1. perovskite GdMnO3, absolute temperature 300 K: r²SCAN+U frequency below which phonons contribute 50% of κL in 100 nm grains 80 1/cm, frequency below which phonons contribute 90% of κL in 100 nm grains 388 1/cm
2. CaZn3O4 in No. 8, absolute temperature 300 K: DFT-r2SCAN frequency below which phonons contribute 50% of κL in 100 nm grains 90 1/cm, frequency below which phonons contribute 90% of κL in 100 nm grains 172 1/cm
3. Ba2MgBiAs in No. 36, absolute temperature 300 K: r²SCAN+rVV10 frequency below which phonons contribute 50% of κL in 100 nm grains 43 1/cm, frequency below which phonons contribute 90% of κL in 100 nm grains 97 1/cm
4. PtAsS4 in C2/m, at 600 K: r²SCAN+rVV10 frequency below which phonons contribute 50% of κL in 100 nm grains 68 1/cm, frequency below which phonons contribute 90% of κL in 100 nm grains 164 1/cm
5. BaRuIrO6 in No. 149, absolute temperature 300 K: DFT-r2SCAN frequency below which phonons contribute 50% of κL in 100 nm grains 69 1/cm, frequency below which phonons contribute 90% of κL in 100 nm grains 264 1/cm
6. MnCrF4 in No. 14, absolute temperature 300 K: r²SCAN+U frequency below which phonons contribute 50% of κL in 100 nm grains 74 1/cm, frequency below which phonons contribute 90% of κL in 100 nm grains 233 1/cm
7. CrUO4 in Pbcn, at 600 K: r²SCAN+U frequency below which phonons contribute 50% of κL in 100 nm grains 77 1/cm, frequency below which phonons contribute 90% of κL in 100 nm grains 238 1/cm
8. Sm4O4Se3 in No. 38, absolute temperature 300 K: DFT-r2SCAN frequency below which phonons contribute 50% of κL in 100 nm grains 71 1/cm, frequency below which phonons contribute 90% of κL in 100 nm grains 353 1/cm
9. β-NaFeO2, absolute temperature 600 K: r²SCAN+U frequency below which phonons contribute 50% of κL in 100 nm grains 75 1/cm, frequency below which phonons contribute 90% of κL in 100 nm grains 192 1/cm
10. CsMnS3 in P-1, at 300 K: r²SCAN+rVV10 frequency below which phonons contribute 50% of κL in 100 nm grains 37 1/cm, frequency below which phonons contribute 90% of κL in 100 nm grains 189 1/cm
11. Ba3B2S6 in C2/c, at 600 K: r²SCAN+rVV10 frequency below which phonons contribute 50% of κL in 100 nm grains 44 1/cm, frequency below which phonons contribute 90% of κL in 100 nm grains 97 1/cm
12. LaMn3Ga4O12 in No. 204, absolute temperature 600 K: r²SCAN+U frequency below which phonons contribute 50% of κL in 100 nm grains 82 1/cm, frequency below which phonons contribute 90% of κL in 100 nm grains 254 1/cm
13. In2Se3 in No. 9, absolute temperature 300 K: r²SCAN+rVV10 frequency below which phonons contribute 50% of κL in 100 nm grains 33 1/cm, frequency below which phonons contribute 90% of κL in 100 nm grains 73 1/cm
14. CaSn2O5 in No. 63, absolute temperature 600 K: DFT-r2SCAN frequency below which phonons contribute 50% of κL in 100 nm grains 99 1/cm, frequency below which phonons contribute 90% of κL in 100 nm grains 418 1/cm
15. CaMg5Bi4 in No. 164, absolute temperature 300 K: r²SCAN+rVV10 frequency below which phonons contribute 50% of κL in 100 nm grains 44 1/cm, frequency below which phonons contribute 90% of κL in 100 nm grains 121 1/cm
16. Ag2MnSnS4 in No. 121, absolute temperature 300 K: DFT-r2SCAN frequency below which phonons contribute 50% of κL in 100 nm grains 55 1/cm, frequency below which phonons contribute 90% of κL in 100 nm grains 147 1/cm
17. Li2B4O7 in I41cd, at 300 K: DFT-r2SCAN frequency below which phonons contribute 50% of κL in 100 nm grains 68 1/cm, frequency below which phonons contribute 90% of κL in 100 nm grains 526 1/cm
18. BaGe2As2 in No. 105, absolute temperature 600 K: r²SCAN+rVV10 frequency below which phonons contribute 50% of κL in 100 nm grains 34 1/cm, frequency below which phonons contribute 90% of κL in 100 nm grains 95 1/cm
19. LaSiP3 in P21/c, at 600 K: DFT-r2SCAN frequency below which phonons contribute 50% of κL in 100 nm grains 57 1/cm, frequency below which phonons contribute 90% of κL in 100 nm grains 165 1/cm
20. BaGd2S4 in No. 62, absolute temperature 600 K: r²SCAN+rVV10 frequency below which phonons contribute 50% of κL in 100 nm grains 50 1/cm, frequency below which phonons contribute 90% of κL in 100 nm grains 107 1/cm
21. BaGa2O4 in No. 36, absolute temperature 600 K: DFT-r2SCAN frequency below which phonons contribute 50% of κL in 100 nm grains 46 1/cm, frequency below which phonons contribute 90% of κL in 100 nm grains 201 1/cm
22. Mg2CoCr3S8 in No. 166, absolute temperature 600 K: DFT-r2SCAN frequency below which phonons contribute 50% of κL in 100 nm grains 87 1/cm, frequency below which phonons contribute 90% of κL in 100 nm grains 210 1/cm
23. Cu2WS4 in P-42m, at 300 K: r²SCAN+rVV10 frequency below which phonons contribute 50% of κL in 100 nm grains 55 1/cm, frequency below which phonons contribute 90% of κL in 100 nm grains 111 1/cm
24. ZnSnP2O7 in P-1, at 300 K: DFT-r2SCAN frequency below which phonons contribute 50% of κL in 100 nm grains 48 1/cm, frequency below which phonons contribute 90% of κL in 100 nm grains 251 1/cm